DFT results

## CdInAsS [R3m]
DFT-r2SCAN results
frequency of the lowest Γ-point optical mode (negative values denote imaginary frequencies): 42.77 1/cm
mean coefficient of linear thermal expansion at T = 300 K: 5.914 10⁻⁶/K
macroscopic Grüneisen parameter at 300 K: 0.721
heat capacity C_p at 300 K: 94.36 J/(mol K)
third-law entropy at 298.15 K: 148.72 J/(mol K)

## double perovskite Ba₂ScTaO₆ [Fm-3m]
DFT-r2SCAN results
frequency of the lowest Γ-point optical mode (negative values denote imaginary frequencies): 105.6 1/cm
mean coefficient of linear thermal expansion at T = 300 K: 7.370 10⁻⁶/K
macroscopic Grüneisen parameter at 300 K: 1.495
heat capacity C_p at 300 K: 206.0 J/(mol K)
third-law entropy at 298.15 K: 233.0 J/(mol K)

## GaAl₂Sb₃ [C222₁]
PET-OMAD-S (machine-learned potential) results
frequency of the lowest Γ-point optical mode (negative values denote imaginary frequencies): 55.97 1/cm
mean coefficient of linear thermal expansion at T = 300 K: 4.432 10⁻⁶/K
macroscopic Grüneisen parameter at 300 K: 0.494
heat capacity C_p at 300 K: 138.90 J/(mol K)
third-law entropy at 298.15 K: 208.32 J/(mol K)

## HfZrN₂O [I4mm]
DFT-r2SCAN results
frequency of the lowest Γ-point optical mode (negative values denote imaginary frequencies): 174.4 1/cm
mean coefficient of linear thermal expansion at T = 300 K: 0.728 10⁻⁶/K
macroscopic Grüneisen parameter at 300 K: 0.203
heat capacity C_p at 300 K: 92.95 J/(mol K)
third-law entropy at 298.15 K: 98.30 J/(mol K)

## HfWSi [Pnma]
DFT-PBEsol results
frequency of the lowest Γ-point optical mode (negative values denote imaginary frequencies): 98.22 1/cm
mean coefficient of linear thermal expansion at T = 300 K: 5.864 10⁻⁶/K
macroscopic Grüneisen parameter at 300 K: 1.615
heat capacity C_p at 300 K: 68.52 J/(mol K)
third-law entropy at 298.15 K: 87.60 J/(mol K)

## cotunnite-type PbF₂
DFT-r2SCAN results
frequency of the lowest Γ-point optical mode (negative values denote imaginary frequencies): 23.64 1/cm
mean coefficient of linear thermal expansion at T = 300 K: 20.88 10⁻⁶/K
macroscopic Grüneisen parameter at 300 K: 1.401
heat capacity C_p at 300 K: 72.24 J/(mol K)
third-law entropy at 298.15 K: 110.22 J/(mol K)
expt.: heat capacity 72.3 J/(mol K) (α, 298.15 K), standard entropy 110.5 J/(mol K) (orthorhombic); PbF2 (fluorite, Fm-3m): Grüneisen parameter 2.08 (thermal expansion data); PbF2 (phase not stated): linear thermal expansion coefficient 30 10⁻⁶/K (approximate value)

## TaPt [P4/mmm]
DFT-r2SCAN results
frequency of the lowest Γ-point optical mode (negative values denote imaginary frequencies): 116.0 1/cm
mean coefficient of linear thermal expansion at T = 300 K: 7.336 10⁻⁶/K
linear thermal expansivity normal to the c-axis at 300 K: 8.343 10⁻⁶/K
CTE ∥ c at 300 K: 5.322 10⁻⁶/K
macroscopic Grüneisen parameter at 300 K: 2.345
heat capacity C_p at 300 K: 49.64 J/(mol K)

## Ca₂SrO₃ [P-3m1]
PET-OMAD-S (machine-learned potential) results
frequency of the lowest Γ-point optical mode (negative values denote imaginary frequencies): 116.1 1/cm
mean coefficient of linear thermal expansion at T = 300 K: 12.84 10⁻⁶/K
linear thermal expansivity normal to the c-axis at 300 K: 13.42 10⁻⁶/K
CTE ∥ c at 300 K: 11.67 10⁻⁶/K
macroscopic Grüneisen parameter at 300 K: 1.603
heat capacity C_p at 300 K: 132.60 J/(mol K)